First-principles data

formula	symmetry	system	method	calculated bandgap energy [eV]	observed
C₅Si₄Ti	P3m1, #156	-	PBEsol+SOC	0.99	-
beta-GaS	P6₃/mmc, #194	+2.25% axial strain in the [0001] direction	r2SCAN+D3(BJ)	2.11	unstrained GaS (P63/mmc): band gap 2.5 eV
Cu₂HfRb₂Se₄	C2/m, #12	-	HSE06	0.64	-
Mn₄(C₂O₄)(PO₄)₂·2H₂O	P2₁/c, #14	-	HSE06	3.70	-